Simulation summary

With r²SCAN, we obtain for La2Pt9Al16 in Immm a permittivity at 633 nm (ε1) of -0.86 and a permittivity at 633 nm (ε2) of 16.
Calculations on SrPd₄In₂ in #140 with r²SCAN yield a nearest neighbours (Pd–In) of 2.73 Å and a nearest neighbours (Sr–Pd) of 3.21 Å.
With r²SCAN, we obtain for Sc₃Zn₇Al₂ in #166 a formation energy of -0.34 eV/atom.
With r²SCAN, we obtain for MgZr₅Rh₆ in #71 an absorption of a small sphere in water (400 to 700 nm) of 15 μm²/μm³ and an absorption of a small sphere in water (700 to 1350 nm) of 7.1 μm²/μm³.
With PBEsol + SOC, we obtain for Mg₂Pt₅B in #107 an electron phonon coupling lambda of 0.21, a three lowest branches share of lambda of 31 %, a superconducting temperature of 0.00 K, a superconducting temperature anisotropic of 0.00 K, a Sommerfeld coefficient with phonon enhancement of 9.2 mJ/(K² mol of formula units) and a states of both spins at Fermi level of 0.40 per eV per atom.
Calculations on MnInAlSe₄ in #82 with r²SCAN+rVV10 yield a mean spins with what they induce (Mn) of 5 μB.
Calculations on AgCoF₃ in #167 with r²SCAN+U yield a volume of 12.6 Å³/atom.
With r²SCAN+U, we obtain for a neutral vacant fluorine site in FeSbO₂F₂ in #15 (F-rich growth conditions) a formation energy of 4.28 eV.
Calculations on Ba₂Ag₅Al₅ in #47 with r²SCAN yield a states at the Fermi level per eV per atom of its element (Ba 5d) of 0.64, a states at the Fermi level per eV per atom of its element (Ag 4d) of 0.054 and a states at the Fermi level per eV per atom of its element (Al 3p) of 0.48.
Calculations on CuRhSnS₄ in #91 with r²SCAN+rVV10 yield a bulk modulus of 101 GPa.
Calculations on Sr2Pd3 in Cmce with r²SCAN yield an interband ε2 (3 eV) of 11 and an interband ε2 (5 eV) of 4.8.
With r²SCAN+rVV10, we obtain for AgBi₂SbTe₄ in #10 an interband ε2 (0.5 eV) of 63, an interband ε2 (0.75 eV) of 19, an interband ε2 (1 eV) of 16, an interband ε2 (1.25 eV) of 36, an interband ε2 (1.5 eV) of 41 and an interband ε2 (2 eV) of 32.
With r²SCAN+rVV10, we obtain for Rb₃Ag₂PdBr₉ in #164 an interband ε2 (0.5 eV) of 23, an interband ε2 (0.75 eV) of 22, an interband ε2 (1 eV) of 14, an interband ε2 (1.25 eV) of 8.3, an interband ε2 (1.5 eV) of 5.7 and an interband ε2 (2 eV) of 3.1.
With r²SCAN, we obtain for LaYS₃ (lanthanum yttrium sulfide) in #62 (at T = 600 K) a lattice thermal conductivity (a) of 1.1 W/(m K), a lattice thermal conductivity (b) of 2.0 W/(m K) and a lattice thermal conductivity (c) of 0.94 W/(m K).
Calculations on a vacant nitrogen site in BeGeN₂ in #33 (Wyckoff position 4a (0.07, 0.12, 0.37)) with r²SCAN with HSE06 band edges (remark: further charges may be stable) yield a transition level above valence band (+1/0) of 3.14 eV, a transition level below conduction band (+1/0) of 1.89 eV, a transition level above valence band (0/-1) of 3.84 eV and a transition level below conduction band (0/-1) of 1.19 eV.
With r²SCAN, we obtain for Sc₃Ir₃Ge₂B in #189 an electrons per atom (filled shells, Ge 4p) of 3.2, a band centre from the Fermi level (filled shells, Ge 4p) of -3.38 eV, an electrons per atom (filled shells, B 2p) of 2.6 and a band centre from the Fermi level (filled shells, B 2p) of -4.64 eV.